Formula & Space group & Theory & Remark & Result \\
\hline
B3 beryllium telluride & - & PBEsol & - & unit cell volume 176.7 Å³; number of formula units Z 4 \\
LaMg$_2$GaO$_5$ & I4/mcm, No. 140 & r2SCAN & - & cell volume V (Z = 4) 416.2 Å³ \\
rocksalt silver chloride & - & PBE & - & unit-cell volume (Z = 4) 175.9 Å³ \\
hcp Co & P63/mmc & r2SCAN & - & unit cell volume 21.15 Å³; number of atoms in the cell 2 \\
B3PN2 & Cmcm & GFN1-xTB (tight binding) & - & unit cell volume (24 atoms) 259.4 Å³ \\
potassium iodide & P6$_3$/mmc, No. 194 & r²SCAN+rVV10 & - & volume of the conventional unit cell (Z = 2) 215.4 Å³ \\
CuAl2-type iron digermanide & - & PBE & - & volume of the conventional unit cell 172.9 Å³; number of formula units Z 4 \\
NaBiO$_2$ & C2/c, No. 15 & LDA & - & unit cell volume (Z = 4) 229.6 Å³ \\
K2TlPO4 & Imm2 & SCAN & - & cell volume 271.3 Å³; number of atoms in the cell 16; volume per atom 16.96 Å³ \\
ZrCd$_2$ & Fd$\bar{3}$m, No. 227 & PBE & - & cell volume (24 atoms) 519.5 Å³ \\
potassium hexafluorouranate(IV) & P$\bar{6}$2m, No. 189 & PET-OMat-S (machine-learned potential) & - & cell volume (9 atoms) 144.6 Å³ \\
Cu$_2$SiS$_3$ & Cmc2$_1$, No. 36 & r²SCAN+rVV10 & - & cell volume V (24 atoms) 414.0 Å³ \\
CaY$_2$InC & P4/mmm, No. 123 & SevenNet-0 (machine-learned potential) & - & conventional cell volume (5 atoms) 121.6 Å³ \\
RuNi3Pt2 & P3m1 & PBEsol & - & unit cell volume (6 atoms) 76.34 Å³ \\
InAlI$_3$ & P2$_1$/c, No. 14 & r2SCAN & - & volume of the conventional unit cell 831.4 Å³; number of formula units Z 4 \\
cadmium metagermanate & R$\bar{3}$c, No. 167 & PBEsol & - & volume of the unit cell (hexagonal axes, Z = 6) 312.1 Å³; volume per atom 10.40 Å³ \\
K$_2$CuBrCl$_6$ & I4/mmm, No. 139 & HSE06 & - & volume of the conventional unit cell (Z = 2) 601.5 Å³ \\
NaLiAgSb & F$\bar{4}$3m, No. 216 & PET-MAD-S 1.6 (machine-learned potential) & - & unit cell volume (Z = 4) 321.1 Å³ \\
rhombohedral germanium telluride & - & rev-vdW-DF2 & - & conventional cell volume (hexagonal axes) 165.5 Å³; number of formula units Z 3 \\
Ni$_2$Cu$_3$ & C2/m, No. 12 & MEAM (force field) & - & cell volume V (Z = 2) 114.4 Å³; volume per atom 11.44 Å³ \\
Ca2CdSb2 & Cmc21 & r²SCAN+rVV10 & - & unit cell volume (20 atoms) 585.8 Å³; volume per atom 29.29 Å³ \\
Ge$_3$Si$_5$ & Amm2, No. 38 & Tersoff (force field) & - & cell volume V (16 atoms) 335.3 Å³ \\
CeRh$_4$B$_4$ & P4$_2$/nmc, No. 137 & r2SCAN & - & unit cell volume (Z = 2) 212.6 Å³ \\
KCuFeSe$_2$ & I$\bar{4}$m2, No. 119 & r2SCAN & - & unit cell volume (10 atoms) 222.6 Å³ \\
AgCuAs2S2 & Pmn21 & PBEsol & - & cell volume (Z = 2) 249.2 Å³; volume per atom 20.76 Å³ \\
KCu3VS4 & P-43m & revPBE & - & conventional cell volume 204.8 Å³; number of formula units Z 1; volume per atom 22.75 Å³ \\
Sc3Te2Se & I4/mmm & r²SCAN+rVV10 & - & volume of the unit cell 283.4 Å³; number of formula units Z 2; volume per atom 23.62 Å³ \\
HfVTiO$_6$ & P3m1, No. 156 & LDA & - & unit-cell volume 83.06 Å³; number of formula units Z 1 \\
Zr$_4$C$_3$Bi & P6$_3$/mmc, No. 194 & r2SCAN & - & volume of the unit cell 253.6 Å³; number of atoms in the cell 16; volume per atom 15.85 Å³ \\
Rb$_2$AuSn & Cmcm, No. 63 & r2SCAN & - & cell volume V (32 atoms) 1332 Å³; volume per atom 41.63 Å³ \\
MnAu & Pm$\bar{3}$m, No. 221 & PBEsol & not the ground state & unit cell volume 31.41 Å³; number of formula units Z 1 \\
Bi$_2$InS$_4$Cl & C2/m, No. 12 & r²SCAN+rVV10 & - & cell volume (Z = 4) 796.5 Å³; volume per atom 24.89 Å³ \\